First-principles data

We ran r2SCAN+D3(BJ) on Bi4Sb2Te9 (space group Cm) and found that its a is 20.99 Å, its lattice parameter b is 4.353 Å, its cell length c is 14.49 Å, its density is 7.204 g/cm³, its mean nearest-neighbour distance is 3.062 Å and its interaxial angle β in the conventional cell is 129.1 °. We ran r2SCAN on 15R-zinc monosulfide (space group R3m) (+1.6% (0001) biaxial strain) and found that its a is 3.868 Å, its cell length c is 46.37 Å, its density is 4.040 g/cm³, its mean nearest-neighbour distance is 2.342 Å, its minimum first-shell distance around S is 2.339 Å and its distance from sulfur to the furthest atom in its first coordination sphere is 2.356 Å. In the lab, unstrained ZnS (15R, R3m) shows a = 3.82, c = 46.8 Å (hexagonal axes). In the lab, unstrained ZnS (hexagonal, P63mc) shows a density of 3980 kg/m³ (298 K). When TaTiVC3 (space group Imm2) is calculated with r2SCAN, the a is 3.063 Å, the lattice parameter b is 4.338 Å, the cell length c is 9.155 Å, the density is 8.622 g/cm³ and the mean nearest-neighbour distance is 2.139 Å. We ran r2SCAN on Nb2Y5O12 (space group C2/m) (+1% (001) biaxial strain) and found that its a is 12.47 Å, its lattice parameter b is 5.921 Å, its cell length c is 7.329 Å, its density is 5.298 g/cm³, its mean nearest-neighbour distance is 2.133 Å and its minimum first-shell distance around Y is 2.246 Å.